Computed values

Ti<sub>3</sub>Pd<sub>4</sub>Cu<sub>2</sub> (C2/c) / r2SCAN / formation energy relative to the convex hull 54 meV per atom / cohesive energy 4.72 eV per atom / electronic density of states at the Fermi level N(E<sub>F</sub>) 0.52 per eV per atom / bare electronic specific heat coefficient γ 11.07 mJ/(mol K²) / calculated density 8.86 g/cm3
Mo<sub>2</sub>Co<sub>3</sub>Si Laves phase / r2SCAN / formation energy relative to the convex hull 34 meV per atom / cohesive energy 5.20 eV per atom / electronic density of states at the Fermi level N(E<sub>F</sub>) 1.00 per eV per atom / bare electronic specific heat coefficient γ 14.16 mJ/(mol K²) / calculated density 9.22 g/cm3
Ti<sub>4</sub>GeN<sub>3</sub> (P6<sub>3</sub>/mmc) / r2SCAN / formation energy relative to the convex hull 10 meV per atom / cohesive energy 6.24 eV per atom / electronic density of states at the Fermi level N(E<sub>F</sub>) 0.45 per eV per atom / bare electronic specific heat coefficient γ 8.48 mJ/(mol K²) / calculated density 5.73 g/cm3
Y<sub>2</sub>Ni<sub>3</sub>IrSi<sub>4</sub> (P-4m2) / r2SCAN / formation energy relative to the convex hull 0.0 meV per atom / cohesive energy 5.75 eV per atom / electronic density of states at the Fermi level N(E<sub>F</sub>) 0.43 per eV per atom / bare electronic specific heat coefficient γ 10.2 mJ/(mol K²) / calculated density 7.29 g/cm3 / ΔE<sub>f</sub> with SOC -0.948 eV per atom
SrPtSn (P2<sub>1</sub>/c) / r2SCAN / formation energy relative to the convex hull 0.0 meV per atom / cohesive energy 4.51 eV per atom / electronic density of states at the Fermi level N(E<sub>F</sub>) 0.19 per eV per atom / bare electronic specific heat coefficient γ 1.35 mJ/(mol K²) / calculated density 8.34 g/cm3 / ΔE<sub>f</sub> with SOC -0.907 eV per atom
Y<sub>4</sub>GaGe<sub>3</sub> (Pmm2) / r2SCAN / formation energy relative to the convex hull 10 meV per atom / cohesive energy 4.81 eV per atom / electronic density of states at the Fermi level N(E<sub>F</sub>) 0.52 per eV per atom / bare electronic specific heat coefficient γ 9.84 mJ/(mol K²) / calculated density 5.81 g/cm3
Ca<sub>4</sub>Al<sub>3</sub>Si (Pmm2) / r2SCAN / formation energy relative to the convex hull 65 meV per atom / cohesive energy 3.32 eV per atom / electronic density of states at the Fermi level N(E<sub>F</sub>) 0.64 per eV per atom / bare electronic specific heat coefficient γ 12.08 mJ/(mol K²) / calculated density 2.05 g/cm3
CaNi3Ga2 (P6/mmm) / r2SCAN / formation energy relative to the convex hull 0.0 meV per atom / cohesive energy 4.08 eV per atom / electronic density of states at the Fermi level N(E<sub>F</sub>) 0.28 per eV per atom / bare electronic specific heat coefficient γ 3.96 mJ/(mol K²) / calculated density 6.65 g/cm3
Ni<sub>4</sub>GaGe<sub>3</sub> (Cm) / r2SCAN / formation energy relative to the convex hull 26 meV per atom / cohesive energy 4.41 eV per atom / electronic density of states at the Fermi level N(E<sub>F</sub>) 0.44 per eV per atom / bare electronic specific heat coefficient γ 8.32 mJ/(mol K²) / calculated density 8.21 g/cm3
NbFeB (Pmma) / r2SCAN / formation energy relative to the convex hull 80 meV per atom / cohesive energy 6.25 eV per atom / electronic density of states at the Fermi level N(E<sub>F</sub>) 0.45 per eV per atom / bare electronic specific heat coefficient γ 3.18 mJ/(mol K²) / calculated density 7.92 g/cm3
Sc<sub>5</sub>ZrAl<sub>3</sub> (P6<sub>3</sub>/mcm) / r2SCAN / formation energy relative to the convex hull 9 meV per atom / cohesive energy 4.44 eV per atom / electronic density of states at the Fermi level N(E<sub>F</sub>) 0.83 per eV per atom / bare electronic specific heat coefficient γ 17.73 mJ/(mol K²) / calculated density 3.46 g/cm3
V<sub>6</sub>Mn<sub>2</sub>Al (C2/m) / r2SCAN / formation energy relative to the convex hull 77 meV per atom / cohesive energy 4.38 eV per atom / electronic density of states at the Fermi level N(E<sub>F</sub>) 0.90 per eV per atom / bare electronic specific heat coefficient γ 19.17 mJ/(mol K²) / calculated density 6.15 g/cm3